Computed values

KTlCdF4 (I4mm) | r²SCAN | V/N: 18.4 Å³/atom
Pbcm TlF(100) on R-3c Al2O3(11-23) | r²SCAN+rVV10 with HSE06 band edges | band offset VBM(TlF) − VBM(Al2O3): 0.582 eV | band offset CBM(TlF) − CBM(Al2O3): -4.12 eV
LiGa2NbO6 (C2/c) | r²SCAN + SOC | spin-splitting energy ΔE (VB): 0.00 meV | valence-band spin-splitting strength αv: 0.00 eV Å | CB spin splitting: 0.00 meV | SOC-induced spin-splitting parameter α (conduction band): 0.00 eV Å
NbNi2Rh (Pmmn) | r²SCAN | absorptive part of the interband relative permittivity at 0.5 eV: 60 | absorptive part of the interband relative permittivity at 0.75 eV: 54 | absorptive part of the interband relative permittivity at 1 eV: 44 | absorptive part of the interband relative permittivity at 1.25 eV: 42 | absorptive part of the interband relative permittivity at 1.5 eV: 45 | absorptive part of the interband relative permittivity at 2 eV: 36
Th2ScNi2 (P4/mbm) | r²SCAN | avg. Bader vol. (Th): 25.3 Å³ | avg. Bader vol. (Sc): 16.0 Å³ | avg. Bader vol. (Ni): 20.4 Å³
Hg3STe2 (Cmc21), (010) face, 11.5 Å film | TASK | E_vac − E_VBM: 5.25 eV
Sb2SeS2, two-dimensional structure, -1.5% biaxial strain in its plane | r²SCAN | calculated Eg: 1.30 eV
Mg2RhZn6 (P-3m1) | r²SCAN | V/N: 16.0 Å³/atom
FeV2O4 (Fd-3m) | PBE0 | isotropic shear modulus: 59.6 GPa | polycrystalline Young's modulus E: 161 GPa | ν_iso: 0.353
R-3m PtCoO2(0001)/Pnma SrCaGe(001) interface | r²SCAN+rVV10 (remark: this method failed a lab check: work of separation) | interfacial work of separation: 3.89 J/m2
NiAg2Mn2O6 (R3), at 2 GPa | GGA-PBEsol | magnetic moment: 0.18 μB/atom
P6/mmm yttrium disilicide (10-11)/P-4m2 InGaSb2(100) [zincblende (110)] interface | r²SCAN+rVV10 | minimum atom–atom distance between film and substrate: 2.45 Å | interfacial dipole energy: -0.40 eV
Cu2CdSiSeS3 (Cm), N_{Se}, in the growth that favours it most | r²SCAN with HSE06 band edges (remark: further charges may be stable) | formation energy at the VBM for charge state 0: 3.11 eV | formation energy at the VBM for charge state -1: 3.67 eV
WSb2O6 (Aea2) | r²SCAN shifted to the HSE06 gap | long-wavelength index of refraction: 2.31 | optical dielectric constant: 5.34 | n(589 nm): 2.43 | long-wavelength birefringence: 0.119 | birefringence Δn at 589 nm: 0.162 | photon energy at which the direct absorption coefficient reaches 1 μm⁻¹: 3.36 eV; vs measured: WSb2O6 (tungstibite, P21212): refractive index = 2.285 (single crystal, at 589 nm, least principal value)
amorphous Si58Al24Y18 oxynitride with 6% N | HSE (remark: a learned potential made the glass) | calculated electronic band gap taking tail states into account: 5.206 eV
Sr3Ti2O6 (I4/mmm) | r²SCAN | shear modulus G: 74 GPa | Young modulus: 186 GPa
Sr3Rh4Pb13 (Pm-3n) | r²SCAN | unscreened plasma energy of the conduction electrons: 2.35 eV | lowest plasmon excitation energy: 12.33 eV | quasi-static Q_LSPR (−ε1/ε2) at 633 nm: 0.30 | fraction of incident sunlight absorbed by an opaque specimen: 38 % | visible light transmittance of a 10 nm film: 22 % | average imaginary part of the interband relative permittivity (800–2500 nm): 44
monoclinic zirconia, Ga_{Zr}–Ge_{Zr} | r²SCAN (remark: a level of Ga_Zr–Ge_Zr may be missing) | Eb (positive if bound) for (Ga_{Zr}-Ge_{Zr})^0 formed from Ga_{Zr}^0 + Ge_{Zr}^0: 0.46 eV | Eb (positive if bound) for (Ga_{Zr}-Ge_{Zr})^1- formed from Ga_{Zr}^1- + Ge_{Zr}^0: 0.30 eV | Eb (positive if bound) for (Ga_{Zr}-Ge_{Zr})^3- formed from Ga_{Zr}^1- + Ge_{Zr}^2-: 0.00 eV
Hf4ZrFe5 (P4/mmm) | DFT-LDA | electronic density of states near the Fermi level (within about 0.2 eV): 0.487 states/eV per atom
Co2TiSn (P63/mmc) | r²SCAN | Co-site Vzz: 0.44 ×10²¹ V/m² | EFG asymmetry parameter η at the Co site: 0.00 | size of the Co NMR quadrupolar coupling CQ: 4.49 MHz | maximum cobalt nuclear quadrupole resonance (NQR) frequency: 0.962 MHz | Ti-site Vzz: 7.44 ×10²¹ V/m² | EFG asymmetry parameter η at the Ti site: 0.00
SrAg2F8 (I-4) | r²SCAN | elastic stiffness C16: -4.6 GPa
C8H14N6S2Zn (P-1) | r²SCAN+rVV10 shifted to the HSE06 gap | calculated blueshift of the absorption onset from the bandgap: 0.16 eV | photon energy at which the direct absorption coefficient reaches 10 μm⁻¹: 2.66 eV | absorption coefficient at 589 nm from direct transitions: 0.00 per μm | maximum theoretical PV efficiency for a 0.5-micrometer-thick absorber (direct absorption only): 8.5 %
ZrMn6Ge6 (P6/mmm) | r²SCAN | DOS at the Fermi level: 0.27 per eV per atom
Ti3Nb3GeSi2 (P-62m) | r²SCAN | Ti 3d electron count per atom (filled states): 2.9 | occupied Ti 3d band centre relative to EF: -2.10 eV | Nb 4d electron count per atom (filled states): 4.4 | occupied Nb 4d band centre relative to EF: -2.34 eV | Ge 4s electron count per atom (filled states): 1.3 | occupied Ge 4s band centre relative to EF: -9.72 eV